double perovskite bismuth nickel manganese oxide (P2_1/c, monoclinic), (010) slab, top layer O, then O by r²SCAN+U => surface energy 1.02 J/m²
Y2Rh5AgGe2 (P4/mbm) by r²SCAN => mean Bader charge (Y) 1.75 e, mean Bader charge (Rh) -0.69 e, mean Bader charge (Ag) -0.16 e, mean Bader charge (Ge) 0.05 e
Cl in an interstitial site at the interface between MoSi2(001) and the Si(110) substrate, 1.59×10¹⁴ atoms/cm² by r²SCAN (remark: another sort of site lies lower; a lone dopant may differ; an idealized interface; this method failed its lab check) => shift of the electron barrier (doped less clean) -0.21 eV
rhombohedral Al2 P1 Sb1 (R3m, rhombohedral), P = 1 GPa by GW (G0W0@r²SCAN) => computed smallest direct gap 1.385 eV
orthorhombic In2 O5 V1 (Pna2_1, orthorhombic) by r²SCAN+U => bulk modulus 185 GPa
alpha-alumina, Hf_Al center by DD-RSH-CAM (remark: further charges may be stable) => emission width at 300 K (hole capture at charge 0) 0.80 eV
monoclinic MnUF6·3H2O (C2/c, monoclinic) by r²SCAN+U shifted to the HSE06 gap => onset of direct absorption at 1 per μm 3.62 eV, computed onset above band gap 0.08 eV, onset of direct absorption at 10 per μm 7.34 eV, direct absorption at 589 nm 0.00 per μm, efficiency of an ideal solar cell 0.5 μm thick by direct absorption 0.5 %
trigonal As1 C1 Nb1 Zr1 (P-3m1, trigonal), biaxial ε_∥ = +1.2%, (10-10) plane by PBEsol => density of states within about 0.4 eV of the Fermi level 0.385 states/eV per atom, energy relative to the unstrained cell 3.588 meV/atom, mean in-plane stress, positive in tension 3.504 GPa
rhombohedral In1 S1 Sc1 Se1 (R3m, rhombohedral) by HSE06 => computed smallest direct gap 1.995 eV
rhombohedral O12 W1 Y6 (R-3, rhombohedral), W_i center by HSE06 => transition level above valence band (+6/+5) 1.72 eV, transition level below conduction band (+6/+5) 2.82 eV, transition level above valence band (+5/+4) 1.72 eV, transition level below conduction band (+5/+4) 2.81 eV, transition level above valence band (+4/+3) 2.70 eV, transition level below conduction band (+4/+3) 1.83 eV
trigonal In2 Rh2 Sn1 (P-3m1, trigonal) by r²SCAN+SOC => volume 19.1 Å³ per atom
C11H13N2O2PS (P-1) by HSE06 => computed least direct gap 4.04 eV, computed band gap with spin-orbit coupling 4.03 eV
orthorhombic Ni1 Pt2 (Immm, orthorhombic) by r²SCAN => plasma frequency 6.40 eV, rms Fermi velocity 4.62 ×10⁵ m/s, resistivity times mean free path 6.69 ×10⁻¹⁶ Ω m², lowest plasma frequency 5.93 eV, highest plasma frequency 7.15 eV, resistivity times mean free path along best axis 5.55 ×10⁻¹⁶ Ω m²
rhombohedral Hf1 Hg1 Se2 (R3m, rhombohedral) by r²SCAN+rVV10 => hole mass (in the ab plane) 0.71 m_e, hole mass (along c) 8.4 m_e
monoclinic Au1 La4 Ru2 (Cc, monoclinic) by r²SCAN => states at the Fermi level 0.61 per eV per atom
Heusler ScAu2Al by r²SCAN (remark: with spin-orbit coupling) => energy above competing phases 41 meV/atom
hexagonal Br1 Cs3 Mo2 O7 (P6_3/mmc, hexagonal) by r²SCAN => mean on site force constant (Cs) 33 N/m, mean on site force constant (Mo) 960 N/m, mean on site force constant (O) 258 N/m, mean on site force constant (Br) 26 N/m
AcCr4Am3O12 (Pm) by r²SCAN+U => energy above hull 13 meV/atom, density 9.64 g/cm³, formation energy with spin-orbit coupling -2.977 eV/atom
monoclinic Co1 O6 Po1 Zn2 (C2/c, monoclinic) by r²SCAN+U => electrons per atom (filled shells, Zn 3d) 9.9, band centre from the valence band top (filled shells, Zn 3d) -4.98 eV, electrons per atom (filled shells, Co 3d) 7.1, band centre from the valence band top (filled shells, Co 3d) -2.55 eV, electrons per atom (filled shells, Po 6p) 1.3, band centre from the valence band top (filled shells, Po 6p) -5.67 eV
Ir2CoGa (Fm-3m) by r²SCAN => mean Bader charge (Ir) -0.72 e, mean Bader charge (Co) 0.58 e, mean Bader charge (Ga) 0.86 e
tetragonal Au2 Ca1 F8 (P4/mcc, tetragonal) by r²SCAN => rms displacement along one axis at 0 K (Ca) 0.049 Å, rms displacement along one axis at 0 K (Au) 0.035 Å, rms displacement along one axis at 0 K (F) 0.069 Å
orthorhombic Cd1 F8 Na2 Rh1 (Cmmm, orthorhombic) by r²SCAN => volume 14.2 Å³ per atom
Ti3Ni13 (P-6m2) by r²SCAN => volume 11.2 Å³ per atom
hexagonal Al1 C1 W2 (P6_3/mmc, hexagonal) by LDA => volume 12.8 Å³ per atom
MnAlGe (Pnma) by r²SCAN => mean phonon frequency (Mn) 181 cm-1, mean phonon frequency (Al) 250 cm-1, mean phonon frequency (Ge) 149 cm-1
Rh2O3(II)-type indium oxide by r²SCAN shifted to the HSE06 gap => computed onset above band gap 0.50 eV, onset of direct absorption at 10 per μm 3.65 eV, direct absorption at 589 nm 0.00 per μm, efficiency of an ideal solar cell 0.5 μm thick by direct absorption 5.2 %
orthorhombic Fe1 Ga1 Sc1 (Amm2, orthorhombic) by r²SCAN => plasma frequency 2.29 eV, rms Fermi velocity 2.98 ×10⁵ m/s, resistivity times mean free path 30.8 ×10⁻¹⁶ Ω m², lowest plasma frequency 1.93 eV, highest plasma frequency 2.59 eV, resistivity times mean free path along best axis 25.5 ×10⁻¹⁶ Ω m²
rhombohedral Hf1 N2 Zr1 (R-3m, rhombohedral) by anisotropic Eliashberg theory in r²SCAN => superconducting temperature by anisotropic Eliashberg theory in r2SCAN 13.4 K
LiBeSb (P63mc), holes by r²SCAN with spin–orbit coupling (remark: The undoped crystal's own electrons and holes change the coefficient by 10 μV/K or more up to 10¹⁸ per cm³ at 900 K, and the second set's often at heavier doping and lower temperature too. Those values hang on the gap, and on giving electrons and holes the same relaxation time. r2SCAN usually makes a gap too narrow. HSE06 gives these bands a gap of 1.12 eV) => highest power factor over relaxation time (300 K) 3.9 ×10¹⁰ W/(m K² s), highest power factor over relaxation time (600 K) 12 ×10¹⁰ W/(m K² s), highest power factor over relaxation time (900 K) 22 ×10¹⁰ W/(m K² s)
double perovskite Ba2ScNbO6 (Fm-3m), (100) surface by r²SCAN => surface energy 1.18 J/m²
orthorhombic InPO4 (indium phosphate) (Pnma, orthorhombic), absolute temperature 300 K by r²SCAN => lattice thermal conductivity 4.2 W/(m K), isotopically pure lattice thermal conductivity 4.2 W/(m K), lattice thermal conductivity in 100 nm grains 2.9 W/(m K), lattice thermal diffusivity 1.9 mm²/s, isochoric heat capacity 2.21 MJ/(m³ K), heat capacity weighted anharmonic linewidth percent of frequency 2.6
CrB-type YCo (Cmcm, orthorhombic) by r²SCAN with spin–orbit coupling => orbital moments (spins along c, Co) 0.060 μB